rhombohedral As2 S2 Se1 (R-3m); r2SCAN+rVV10; enthalpy of formation: -0.05 eV atom⁻¹
trigonal Al5 Ru1 (P-3m1); HSE06 (remark: doubtful: it includes the strain energy of another functional's geometry); enthalpy of formation: -0.21 eV atom⁻¹
monoclinic Cu4 Na1 O12 Te2 Tl3 (C2/m); r2SCAN; enthalpy of formation: -1.00 eV atom⁻¹
cubic Laves phase ZrV<sub>2</sub>; r2SCAN+D3; enthalpy of formation: 0.08 eV atom⁻¹